[DFT (r2SCAN)] K₃CsCl₄ (Cmmm): lattice constant a = 9.218 Å, lattice constant b = 12.99 Å, lattice constant c = 4.568 Å, density = 2.381 g/cm³, mean distance to the nearest neighbour = 3.182 Å, mean distance from K to its 6 nearest neighbours = 3.205 Å
[DFT (r2SCAN)] In₃Hf₂ (P4/m): mean interband ε2 from 800 to 2500 nm = 32
[DFT (r2SCAN)] Ag₃Mg₂ (I4/mmm): unscreened plasma energy of free electrons = 8.02 eV, least unscreened plasma energy over polarisations = 7.71 eV, lowest plasmon = 7.70 eV, plasmonic quality −ε1/ε2 at 633 nm = 2.0, sunlight absorbed by an opaque piece = 16 %, daylight through a 10 nm film = 37 %
[DFT (r2SCAN)] Nd2MgRuO6 (P21/c) (remark: without LO-TO splitting): top optical phonon = 687 cm⁻¹
[EAM (force field)] Cu3Ag (Pmm2): volume = 13.6 Å³ per atom
[DFT (r2SCAN)] Dy₃Si₂O₆Cl₅ (C2/m): electron mass (along b) = 0.66 m_e, electron mass (along a) = 4.4 m_e, electron mass (normal to the ab plane) = 12 m_e
[DFT (r2SCAN)] CaSrBa₃ (Cmcm): cohesive energy = 1.97 eV/atom, density = 3.05 g/cm³
[DFT (r2SCAN)] Rh₆Cr₅As (Immm): plasma frequency = 2.55 eV, rms Fermi velocity = 2.36 ×10⁵ m/s, resistivity times mean free path = 19.3 ×10⁻¹⁶ Ω m², lowest plasma frequency = 1.48 eV, highest plasma frequency = 2.99 eV, resistivity times mean free path along best axis = 14.5 ×10⁻¹⁶ Ω m²
[DFT (r2SCAN)] Ni₄TiGe (C2/m): elastic constant (C11) = 323 GPa, elastic constant (C12) = 167 GPa, elastic constant (C13) = 116 GPa, elastic constant (C22) = 284 GPa, elastic constant (C23) = 143 GPa, elastic constant (C33) = 356 GPa
[DFT (r2SCAN)] GaCoSr₂N (P4/mmm): mean Bader charge (Sr) = 1.31 e, mean Bader charge (Co) = 0.18 e, mean Bader charge (Ga) = -1.26 e, mean Bader charge (N) = -1.55 e
[DFT (r2SCAN)] Au₆Ba₂GeSb (C2/m): field gradient Vzz (Ba) = 1.20 ×10²¹ V/m², field gradient's asymmetry (Ba) = 0.43, quadrupole coupling size (Ba) = 6.87 MHz, highest NQR line (Ba) = 3.54 MHz, field gradient Vzz (Ge) = 5.19 ×10²¹ V/m², field gradient's asymmetry (Ge) = 0.94
[r²SCAN with HSE06 band edges] trirutile Ta₂ZnO₆, Al atom occupying a Zn lattice site, in the growth regime where the defect forms most readily: formation energy with Fermi level at valence band top (charge +1) = -3.08 eV, formation energy with Fermi level at valence band top (charge -1) = 5.12 eV
[r²SCAN+rVV10] Cs2Ce2PaSe6 (C2/m): field gradient Vzz (Cs) = -9.82 ×10²¹ V/m², field gradient's asymmetry (Cs) = 0.11, quadrupole coupling size (Cs) = 0.814 MHz, highest NQR line (Cs) = 0.174 MHz
[r²SCAN with hybrid band edges] interface between a-Si₀.₈Hf₀.₂O₂ and InAs (remark: a learned potential made the glass; this method failed its lab check): electron barrier = 4.952 eV, hole barrier = 3.768 eV
[DFT (r2SCAN)] amorphous HfSiO4, Sr on Hf's site, mean over sites, Fermi level at the valence band's top, against fcc Sr and hcp Hf (remark: the same calculation in HSE06 failed its lab check; a learned potential made the glass): formation energy (charge 0) = 5.14 eV, formation energy (charge -1) = 6.19 eV, formation energy (charge -2) = 7.14 eV
[PET-OMat-S (machine-learned potential)] TlCoCl3 (P63/mmc), -0.8% biaxial strain in the (10-10) plane: energy relative to the unstrained cell = 0.391 meV/atom, mean in-plane stress, positive in tension = -0.320 GPa
[r²SCAN+rVV10] ZrWMo2S8 (P-6m2): lattice constant a = 3.264 Å, lattice constant c = 24.81 Å
[DFT (PBEsol)] HgKSe (C2/m), in the unit cell of KHgS (remark: doubtful): static permittivity = 13.7
[r²SCAN+U] Mn₃Ca₂O₈ (C2/m): nearest neighbours (Mn–O) = 1.86 Å, nearest neighbours (Ca–O) = 2.26 Å
[r²SCAN+rVV10 with HSE06 band edges] Cd₃MgS₄ (P4̄3m), missing Mg atom (remark: further charges may be stable): unpaired electrons (charge +4) = 0.00, unpaired electrons (charge +2) = 0.00, unpaired electrons (charge -1) = 1, unpaired electrons (charge -2) = 0.00
[DFT (r2SCAN)] Mn3Se2S2 (P-1): mean Bader basin volume (Mn) = 11.2 Å³, mean Bader basin volume (Se) = 27.0 Å³, mean Bader basin volume (S) = 25.1 Å³
[DFT (r2SCAN)] La5MgZn4 (P4/mmm): absorption of a small sphere in water (400 to 700 nm) = 19 μm²/μm³, absorption of a small sphere in water (700 to 1350 nm) = 4.8 μm²/μm³
[r²SCAN+rVV10] C₃H₃Br₂Cu₂N₃ (P6₃mc): electrons per atom (filled shells, Cu 3d) = 9.7, band centre from the valence band top (filled shells, Cu 3d) = -1.23 eV, electrons per atom (filled shells, C 2p) = 2.2, band centre from the valence band top (filled shells, C 2p) = -7.84 eV, electrons per atom (filled shells, N 2p) = 3.3, band centre from the valence band top (filled shells, N 2p) = -6.63 eV
[DFT (r2SCAN)] NaSnAsO₇C (P2₁): field gradient Vzz (C) = 2.64 ×10²¹ V/m², field gradient's asymmetry (C) = 0.76, field gradient Vzz (As) = -2.72 ×10²¹ V/m², field gradient's asymmetry (As) = 0.76, quadrupole coupling size (As) = 20.4 MHz, highest NQR line (As) = 11.2 MHz